Au2 La3 Mg3 Pd1 [No. 189]; DFT-r2SCAN; (ρλ)_max (worst transport axis) 17.3 ×10⁻¹⁶ Ω m²
Al2 Au7 In1 [No. 139]; DFT-r2SCAN; (ρλ)_max (worst transport axis) 24.8 ×10⁻¹⁶ Ω m²
Ge2 Sn1 Y2 [No. 65]; DFT-r2SCAN; (ρλ)_max (worst transport axis) 20.7 ×10⁻¹⁶ Ω m²
Ir1 Pt9 Rh2 [No. 123]; DFT-r2SCAN; (ρλ)_max (worst transport axis) 5.19 ×10⁻¹⁶ Ω m²; spin polarization of the current -11 %
Ni4IrPt3 [C2/m]; DFT-r2SCAN; (ρλ)_max (worst transport axis) 8.17 ×10⁻¹⁶ Ω m²; spin polarization of the current 32 %
Ag1 Ir1 Y2 [No. 123]; DFT-r2SCAN; (ρλ)_max (worst transport axis) 11.6 ×10⁻¹⁶ Ω m²
Ca1 La6 Zn5 [No. 65]; DFT-r2SCAN; (ρλ)_max (worst transport axis) 30.9 ×10⁻¹⁶ Ω m²
Ag3 Ca6 Cu1 [No. 11]; DFT-r2SCAN; (ρλ)_max (worst transport axis) 29.4 ×10⁻¹⁶ Ω m²